compound; symmetry; theory; result
CdI2-type TiCl2; P-3m1; rev-vdW-DF2; unit cell volume (3 atoms) 57.69 Å³
BiCl4Li; C2/m; PBE+D3(BJ); unit cell volume (12 atoms) 307.0 Å³
Al2GaInO6; R3; PET-OMAD-S+D3(BJ) (machine-learned potential); "unit cell volume (hexagonal axes) 286.7 Å³; number of formula units Z 3; volume per atom 9.555 Å³"
InGaP2; Cmmm; r2SCAN+D3(BJ); "unit cell volume 381.5 Å³; number of formula units Z 4; volume per atom 23.84 Å³"
KNbS2; P63/mmc; PET-OMat-S+D3(BJ) (machine-learned potential); "unit cell volume 157.7 Å³; number of atoms in the cell 8"
HfSi4Ti2Zr; Pmm2; r²SCAN; unit cell volume (8 atoms) 131.5 Å³
CMoN2Nb3; Immm; HSE03; "unit cell volume 162.1 Å³; number of formula units Z 2"
(NF3)(BrF5); Cm; r2SCAN+D4; unit cell volume (20 atoms) 287.4 Å³